formula & symmetry & method & remark & result \\
\hline
ordered RhIn₀.₇₅Al₀.₂₅ & P4/mmm & r2SCAN & - & energy above hull 16 meV/atom; cohesive energy 4.73 eV/atom; states at Fermi level 0.28 per eV per atom; unenhanced Sommerfeld coefficient 1.32 mJ/(mol K²); density 10.39 g/cm³ \\
La5Pd2Pt5 & C2/m & r2SCAN & - & energy above hull 45 meV/atom; cohesive energy 5.80 eV/atom; states at Fermi level 0.57 per eV per atom; unenhanced Sommerfeld coefficient 16.2 mJ/(mol K²); density 10.9 g/cm³; formation energy with spin-orbit coupling -1.075 eV/atom \\
Tl₅NpSe₄ & C2/m & r2SCAN+rVV10 & - & energy above hull 18 meV/atom; cohesive energy 3.53 eV/atom; states at Fermi level 0.15 per eV per atom; unenhanced Sommerfeld coefficient 3.5 mJ/(mol K²); density 8.48 g/cm³; formation energy with spin-orbit coupling -0.706 eV/atom \\
CuS₃O₉ & Cc & r2SCAN & - & vibrational entropy (50 K) 31 J/(mol K); vibrational entropy (100 K) 91 J/(mol K); vibrational entropy (200 K) 190 J/(mol K); vibrational entropy (298 K) 268 J/(mol K); vibrational entropy (600 K) 441 J/(mol K); vibrational entropy (1000 K) 590 J/(mol K) \\
SnSi₅C₆ & P3m1 & r2SCAN & - & lowest optical phonon at the zone centre (negative if imaginary) 97.08 cm⁻¹; mean linear thermal expansion coefficient at 300 K 2.392 10⁻⁶/K; mean Grüneisen parameter at 300 K 0.690; heat capacity at constant pressure at 300 K 174.0 J/(mol K); entropy at 298.15 K 134.6 J/(mol K) \\
V₃Fe₄ & I4/mmm & PBEsol+DMFT & - & electronic heat capacity coefficient γ 102.90 mJ/(mol K²) \\
non-crystalline Al–La–Si–O (24.4 at.% Al, 11.4 at.% La, 3.5 at.% Si and 60.7 at.% O) & - & r2SCAN+rVV10 & a learned potential made the glass & vibrational entropy at 300 K 2.09 k_B per atom; zero-point energy 80.9 meV/atom \\
LuCuS₂ & Pnma & r2SCAN & - & isochoric heat capacity (50 K) 32.4 J/(mol K); isochoric heat capacity (100 K) 60.4 J/(mol K); isochoric heat capacity (200 K) 84.8 J/(mol K); isochoric heat capacity (298 K) 92.4 J/(mol K); isochoric heat capacity (600 K) 98.0 J/(mol K); isochoric heat capacity (1000 K) 99.2 J/(mol K) \\